GaAl3Se2S2 in Pm by SCAN+rVV10 -> enthalpy of formation -0.88 eV per atom
Co3MnTi4 in P4/mmm by DFT-r2SCAN -> intraband plasma frequency 3.49 eV, v_F,rms 3.61 ×10⁵ m/s, ρλ 15.7 ×10⁻¹⁶ Ω m², minimum unscreened plasma frequency 3.18 eV, largest principal plasma frequency 3.63 eV, product of resistivity and electron mean free path along the most favourable axis 14.8 ×10⁻¹⁶ Ω m²
SnBa2 in Pnma, at 600 kelvin by DFT-r2SCAN -> frequency ω at which the normalized cumulative κ_L of 100 nm grains reaches 50% 28 1/cm, frequency ω at which the normalized cumulative κ_L of 100 nm grains reaches 90% 80 1/cm
Ga5IrU in P4/mmm, (001) face, UGa termination above 2 Ga and, on the other side, 2 Ga termination above Ir by DFT-r2SCAN -> γ_avg 1.28 J/m², mean surface stress (f_xx + f_yy)/2 (tension positive) 1.7 N/m